DFT results

- CuGaSTe in Cc, conduction-band electrons: r²SCAN + spin-orbit coupling Seebeck coefficient at 900 K and a carrier concentration of 1e+18 cm⁻³ -435 μV/K, Seebeck coefficient at 900 K and a carrier concentration of 1e+19 cm⁻³ -263 μV/K, Seebeck coefficient at 900 K and a carrier concentration of 1e+20 cm⁻³ -166 μV/K
- BaBi2Ta2O9 in Cmc21: r²SCAN hole effective mass along b 2.6 m_e, hole effective mass along [001] 2.7 m_e, hole eff. mass (a direction) 15 m_e
- FeTa2W in Fm-3m: r²SCAN ΔHf 0.0 eV per atom
- BaP10 in Cmc21, oxygen dopant on a phosphorus site (O_P), Wyck. 4a, frac. coords. 0 0.19 0.58, most defect-favoring growth limit: r²SCAN with HSE06 band edges energy of defect formation with the Fermi level at the gap centre 1.95 eV
- laitakarite (Bi4Se3) in R-3m, -4.5% uniaxial strain along [1-100]: HSE06+D3(BJ) computed band gap 0.0 eV
- AlLa3Se2 in Immm: r²SCAN+rVV10 elastic stiffness constant C11 98.8 GPa, elastic stiffness constant C12 15.3 GPa, elastic stiffness constant C13 66.8 GPa, elastic stiffness constant C22 148 GPa, elastic stiffness constant C23 17.7 GPa, elastic stiffness constant C33 108 GPa
- BiLaO4 in C2/c, absolute temperature 600 K: r²SCAN upper cut-off frequency enclosing 50% of the integrated spectral thermal conductivity κ(ω) 56 cm-1, upper cut-off frequency enclosing 90% of the integrated spectral thermal conductivity κ(ω) 262 cm-1
- RhSi3Y2(10-11) surface in P63/mmc, terminated by 3 Si over Rh and 4 Y: r²SCAN outward displacement of the outermost Si atoms relative to the slab centre -0.04 Å